## CaLaGaO₄ (Pnma, No. 62)
r2SCAN results
spontaneous electric polarisation (P_s): 0.0 μC/cm²